[r²SCAN] alpha-PbO2-type tin(IV) oxide: volume of the conventional unit cell (Z = 4) = 142.4 Å³, volume per atom = 11.86 Å³
[r²SCAN] LiMg14AlO16 (P4/mmm): volume of the conventional unit cell = 292.8 Å³, number of formula units Z = 1
[r²SCAN] TaCo2Ir (P4/mmm): volume of the conventional unit cell (4 atoms) = 52.04 Å³
[GGA-PBE] Na2Zn3GeAs4 (C222): volume of the conventional unit cell (Z = 2) = 455.3 Å³
[HSE06] Sc2InN3 (Cmcm): volume of the conventional unit cell (24 atoms) = 281.3 Å³
[r²SCAN] Eu3PbO (Pm-3m): volume of the conventional unit cell = 127.4 Å³, number of formula units Z = 1, volume per atom = 25.48 Å³
[optB88-vdW] gallium mononitride: volume of the conventional unit cell (Z = 2) = 46.88 Å³
[MACE-MPA-0 (machine-learned potential)] magnesium aluminium oxide spinel (Fd-3m): volume of the conventional unit cell (56 atoms) = 543.1 Å³
[r²SCAN] SrCaPd4 (F-43m): volume of the conventional unit cell = 468.5 Å³, number of formula units Z = 4, volume per atom = 19.52 Å³
[PET-MAD-S 1.6 (machine-learned potential)] NaCuF2 (P63/mmc): volume of the conventional unit cell (8 atoms) = 92.01 Å³
[MACE-MPA-0 (machine-learned potential)] bct elemental tin (I4/mmm): volume of the conventional unit cell (2 atoms) = 54.78 Å³, volume per atom = 27.39 Å³
[r²SCAN+rVV10] ordered GeSe0.5Te0.5 (P21/m): volume of the conventional unit cell (16 atoms) = 416.9 Å³
[r²SCAN] CaRh3SnGe (P-6m2): volume of the conventional unit cell = 110.7 Å³, number of formula units Z = 1
[LDA] Sc2ZrPd (P4/mmm): volume of the conventional unit cell = 76.83 Å³, number of formula units Z = 1
[r²SCAN] Sc2SbAs (R-3m): volume of the conventional unit cell (hexagonal axes) = 274.3 Å³, number of formula units Z = 3
[r²SCAN] Mg3V2O8 (Cmce): volume of the conventional unit cell (52 atoms) = 572.0 Å³